First-principles data

## SrMgBiI (R-3m)
r2SCAN+D3(BJ) results
unit cell volume (hexagonal axes, Z = 6): 883.4 Å³
volume per atom: 36.81 Å³

## tetragonal GePbSn8 (P4/m, No. 83)
MACE-MPA-0 (machine-learned potential) results
remark: doubtful: it relaxed to a cell whose proportions differ from the given one's by over 8%
conventional cell volume (Z = 1): 272.8 Å³

## tetragonal Co2GeMg (P4/mmm, No. 123)
MACE-MPA-0 (machine-learned potential) results
cell volume V: 49.58 Å³
number of atoms in the cell: 4

## monoclinic O2PtV (C2/m, No. 12)
r2SCAN+U results
unit-cell volume: 193.3 Å³
number of atoms in the cell: 16

## hexagonal Ag7Pt2 (P-62m, No. 189)
EAM (force field) results
unit cell volume (9 atoms): 148.2 Å³
volume per atom: 16.46 Å³

## tetragonal Ga2GeP4Zn (I-42m, No. 121)
r2SCAN results
unit cell volume (16 atoms): 321.1 Å³
volume per atom: 20.07 Å³

## tetragonal Cl5Cs2Tl (I4mm, No. 107)
r2SCAN0 results
unit cell volume (16 atoms): 587.0 Å³

## monoclinic InN3O6Tl2 (C2, No. 5)
MACE-MPA-0 (machine-learned potential) results
volume of the conventional unit cell: 428.9 Å³
number of formula units Z: 2
volume per atom: 17.87 Å³